Calculated properties

| compound | space group | functional | result |
|---|---|---|---|
| Li2SnF6 | P42/mnm | r²SCAN+U+rVV10 | volume of the conventional unit cell 197.6 Å³; number of atoms in the cell 18; volume per atom 10.98 Å³ |
| Mn3Al2Ge3O12 | Ia-3d | r²SCAN+U | volume of the conventional unit cell (Z = 8) 1685 Å³ |
| NbTa3Co7Cu | P3m1 | MACE-MPA-0 (machine-learned potential) | volume of the conventional unit cell (Z = 1) 154.2 Å³; volume per atom 12.85 Å³ |
| Cr2Tl | I4/mmm | LDA | volume of the conventional unit cell 86.08 Å³; number of atoms in the cell 6; volume per atom 14.35 Å³ |